First-principles data

Formula & Symmetry & System & Functional & Calculated band gap E$_g$ [eV] \\
\hline
Ga$_3$In$_4$As$_4$Sb$_3$ & R3m & at 8 gigapascals & optPBE-vdW & 0.21 \\
Ti$_5$ZnGa$_2$ & I4/mmm & - & MS2 & 0.00 \\
Mg2CdPuO6 & R3 & - & r2SCAN & 0.83 \\
CoAu$_5$ & P4/mmm & (110) surface, slab thickness = 8.1 Å & HSE06 & 0.00 \\